Simulation summary

We ran GGA-PBEsol on tetragonal SnRhSr [P4/nmm] and found that its volume of the unit cell (6 atoms) is 150.1 Å³.
When tetragonal ScCuSr2O4 [P4/mmm] is calculated with r²SCAN, the cell volume V (8 atoms) is 127.7 Å³ and the volume per atom is 15.96 Å³.
When tetragonal Hf3C2N [I4/mmm] is calculated with DFT-LDA, the volume of the conventional unit cell (Z = 2) is 140.5 Å³.
We ran MACE-MPA-0 (machine-learned potential) on cubic AuZr3N [Pm-3m] and found that its conventional cell volume is 88.16 Å³ and its number of formula units Z is 1.
We ran rVV10 on trigonal Sn3S5Se [P31m] and found that its unit cell volume is 217.7 Å³ and its number of formula units Z is 1.
We ran r²SCAN on cubic IrRuNbMg [F-43m] and found that its unit cell volume (Z = 4) is 243.5 Å³.
We ran rVV10 on C5H5FIN [P21/m] and found that its unit cell volume is 348.0 Å³, its number of atoms in the cell is 26 and its volume per atom is 13.38 Å³.
When C15 Al2Ca [Fd-3m] is calculated with SevenNet-0 (machine-learned potential), the conventional cell volume (Z = 8) is 515.8 Å³ and the volume per atom is 21.49 Å³.
We ran r²SCAN on TbPdIn [P-62m] and found that its unit cell volume is 195.9 Å³ and its number of formula units Z is 3.
We ran r2SCAN+rVV10 on (H3O)2C2O2N8 [C2/m] and found that its cell volume (Z = 2) is 342.4 Å³.
We ran r2SCAN+rVV10+SOC on Ba2Ag4InSn3 [P-4m2] and found that its unit cell volume is 262.1 Å³ and its number of formula units Z is 1.
We ran SCAN+rVV10 on trigonal Zr2C [P-3m1] and found that its volume of the unit cell (Z = 1) is 51.89 Å³.